Computed values

PBEsol run on PuSn in #225 (remark: not the ground state) finished: unit cell volume = 234.6 Å³, number of atoms in the cell = 8
PET-OMat-S (machine-learned potential) run on CoNi4Si10 in #12 finished: cell volume V (Z = 2) = 394.3 Å³
r2SCAN run on potassium fluorotantalate (K2TaF7) in #62 finished: unit cell volume = 646.0 Å³, number of formula units Z = 4
r2SCAN run on beryllium silicon nitride (BeSiN2) in #26 finished: unit cell volume (Z = 2) = 66.40 Å³
r2SCAN+D3(BJ) run on vanadium dioxide(R) finished: volume of the conventional unit cell (6 atoms) = 57.89 Å³, volume per atom = 9.649 Å³
PBEsol run on Hf3Co2Li3 in #189 finished: unit-cell volume (Z = 1) = 130.5 Å³
r2SCAN run on LiRhSe2 in #166 finished: unit cell volume (hexagonal axes, 12 atoms) = 220.7 Å³
PBEsol+U run on Pb2ZrTiO6 in P4mm finished: unit cell volume = 135.6 Å³, number of atoms in the cell = 10, volume per atom = 13.56 Å³
rVV10 run on CuSiO3·H2O in R-3 finished: volume of the unit cell (hexagonal axes) = 1476 Å³, number of formula units Z = 18, volume per atom = 10.25 Å³
r2SCAN+rVV10 run on Y2Cr2S5 in Pna21 finished: unit-cell volume = 716.4 Å³, number of atoms in the cell = 36
r2SCAN run on CaZnSi in #194 finished: unit cell volume (Z = 2) = 126.3 Å³, volume per atom = 21.05 Å³
r2SCAN+rVV10 run on BaAlSiF in #156 finished: unit cell volume = 89.56 Å³, number of atoms in the cell = 4
Stillinger-Weber (force field) run on Cd2HgS2Te in Cm finished: cell volume = 331.4 Å³, number of formula units Z = 2, volume per atom = 27.62 Å³
r2SCAN run on Na2TiTaAl4 in #123 finished: volume of the conventional unit cell = 150.6 Å³, number of atoms in the cell = 8
optB86b-vdW run on Rh4CuAl5 in #187 finished: cell volume = 140.6 Å³, number of atoms in the cell = 10
r2SCAN+rVV10 run on Ni2CoTe3 in #11 finished: cell volume (Z = 2) = 249.5 Å³
PBEsol run on potassium azide (KN3) in #166 finished: unit cell volume (hexagonal axes) = 240.1 Å³, number of formula units Z = 3, volume per atom = 20.01 Å³
MACE-MPA-0 (machine-learned potential) run on Fe3Co4Cu in #123 finished: unit-cell volume (Z = 1) = 93.32 Å³
r2SCAN+rVV10 run on Ca3Y3ScSe8 in #166 finished: unit-cell volume (hexagonal axes) = 1149 Å³, number of atoms in the cell = 45
PBEsol+D3 run on CdHgTe2 in P3m1 finished: unit cell volume = 131.0 Å³, number of atoms in the cell = 4
PET-MAD-S 1.6 (machine-learned potential) run on TiSiGe in #43 finished: unit cell volume = 356.1 Å³, number of atoms in the cell = 24
r2SCAN run on B2 ScPt finished: conventional cell volume = 35.53 Å³, number of formula units Z = 1
PET-OMat-S (machine-learned potential) run on BiAlO3 in R3m finished: unit cell volume (hexagonal axes, Z = 3) = 172.5 Å³, volume per atom = 11.50 Å³
PBEsol run on Rh3Al4 in C2/m finished: unit-cell volume (Z = 2) = 204.9 Å³
PBEsol run on Heusler ScNi2In finished: cell volume = 236.8 Å³, number of atoms in the cell = 16, volume per atom = 14.80 Å³
PET-MAD-S 1.6 (machine-learned potential) run on ordered In0.5Ga0.5N in #26 finished: unit cell volume = 106.7 Å³, number of atoms in the cell = 8
r2SCAN+U run on Na2CoU2(C2O4)6·4H2O in #2 finished: unit cell volume (Z = 1) = 585.1 Å³
r2SCAN run on Be2Zn3Se4Te in R3m finished: cell volume (hexagonal axes, Z = 3) = 648.9 Å³
rigid-ion Morse (force field) run on GeZr2O6 in #21 finished: unit-cell volume = 428.4 Å³, number of atoms in the cell = 18, volume per atom = 23.80 Å³
r2SCAN run on ThSc4Mg3 in #123 finished: volume of the unit cell (Z = 1) = 196.2 Å³, volume per atom = 24.53 Å³
r2SCAN+U run on wolframite-type ferric vanadate in #13 finished: unit-cell volume (12 atoms) = 119.0 Å³, volume per atom = 9.920 Å³
PET-OMat-S (machine-learned potential) run on K2AgFeH6 in #123 finished: unit cell volume = 123.2 Å³, number of atoms in the cell = 10